Calculated properties

Compound; Symmetry; Functional; Result
Fr2AgAuCl6; I4/mmm, #139; r²SCAN+rVV10; unit cell volume (20 atoms) 582.4 Å³
LaAuGa6; P4/mmm, #123; PET-OMAD-S (machine-learned potential); unit cell volume (8 atoms) 155.0 Å³
Zr3TiNi2; Fd-3m, #227; r2SCAN; "unit cell volume 1675 Å³; number of formula units Z 16"
TaNbSe; P4/nmm, #129; r²SCAN+rVV10; "unit cell volume 112.9 Å³; number of atoms in the cell 6"